Formula	Symmetry	Functional	Result
strontium ytterbium aluminum oxide SrYbAl3O7	Cmm2, orthorhombic	r2SCAN meta-GGA	nearest neighbours (Al–O) 1.72 Å; nearest neighbours (Yb–O) 2.21 Å; nearest neighbours (Sr–O) 2.50 Å
sodium manganese zirconium telluride Na2MnZr2Te6	C2/m, monoclinic	r²SCAN+rVV10	nearest neighbours (Mn–Te) 2.91 Å; nearest neighbours (Zr–Te) 2.91 Å; nearest neighbours (Na–Te) 3.16 Å
AgAlTeS	Cc, monoclinic	r²SCAN+rVV10	nearest neighbours (Al–S) 2.27 Å; nearest neighbours (Ag–S) 2.55 Å; nearest neighbours (Al–Te) 2.60 Å
tantalum tungsten sulfide TaWS4	Amm2, orthorhombic	r²SCAN+rVV10	nearest neighbours (W–S) 2.41 Å; nearest neighbours (Ta–S) 2.44 Å
copper telluride Cu7Te4	P-3m1, trigonal	r2SCAN meta-GGA	nearest neighbours (Cu–Cu) 2.52 Å; nearest neighbours (Cu–Te) 2.56 Å
Sr3Sc2(SeO3)6	R-3c, rhombohedral	r2SCAN meta-GGA	nearest neighbours (Se–O) 1.67 Å; nearest neighbours (Sc–O) 2.10 Å; nearest neighbours (Sr–O) 2.58 Å
Rh-Pt-Zn compound Rh3Pt3Zn2	Pmmm, orthorhombic	r2SCAN meta-GGA	nearest neighbours (Pt–Pt) 2.70 Å; nearest neighbours (Rh–Pt) 2.70 Å; nearest neighbours (Rh–Zn) 2.70 Å
BaMgGa2Sn2	P-3m1	r2SCAN meta-GGA	nearest neighbours (Ga–Sn) 2.81 Å; nearest neighbours (Mg–Ga) 3.04 Å; nearest neighbours (Ba–Sn) 3.57 Å
Ca3AlTi2Si3O14F	P-1, triclinic	r2SCAN meta-GGA	nearest neighbours (Si–O) 1.63 Å; nearest neighbours (Al–F) 1.84 Å; nearest neighbours (Ti–O) 1.85 Å; nearest neighbours (Ca–O) 2.25 Å; nearest neighbours (Ca–F) 2.29 Å
La-Rh-Ag-Sn compound LaRhAgSn2	P4/nmm, tetragonal	r2SCAN meta-GGA	nearest neighbours (Rh–Sn) 2.57 Å; nearest neighbours (Ag–Sn) 2.81 Å; nearest neighbours (La–Sn) 3.46 Å
lithium copper iron oxide Li3CuFe3O8	R-3m, rhombohedral	r²SCAN+U	nearest neighbours (Cu–O) 1.94 Å; nearest neighbours (Fe–O) 2.03 Å; nearest neighbours (Li–O) 2.14 Å
Rb8Sb2Po	Immm, orthorhombic	r²SCAN+rVV10	nearest neighbours (Rb–Rb) 3.70 Å; nearest neighbours (Rb–Sb) 3.71 Å; nearest neighbours (Rb–Po) 3.72 Å